Computed values

Calculations on Sc2YN3 in Immm with DFT (r2SCAN) yield a conventional cell volume (12 atoms) of 150.8 Å³.

Calculations on LaMgH5 in Cmcm with DFT (r2SCAN) yield a cell volume V (28 atoms) of 276.4 Å³ and a volume per atom of 9.870 Å³.

Calculations on Y2GeC in R-3m with DFT (PBEsol) yield a unit-cell volume (hexagonal axes) of 241.6 Å³, a number of atoms in the cell of 12 and a volume per atom of 20.13 Å³.

Calculations on Ti5Se6Te4 in P-3m1 with r²SCAN+rVV10 yield a unit cell volume of 363.7 Å³ and a number of formula units Z of 1.

With r²SCAN+D3(BJ), we obtain for W2MoReS8 in Pm a cell volume V (12 atoms) of 215.3 Å³.

Calculations on LaSi in Cmcm with DFT (r2SCAN) yield a volume of the conventional unit cell of 412.8 Å³, a number of atoms in the cell of 16 and a volume per atom of 25.80 Å³.

With DFT (PBE), we obtain for HfZrTi2O8 in I-4m2 a cell volume of 296.8 Å³ and a number of formula units Z of 2.

With r²SCAN+rVV10, we obtain for HfAs2 in Pnma a unit cell volume of 223.3 Å³, a number of atoms in the cell of 12 and a volume per atom of 18.61 Å³.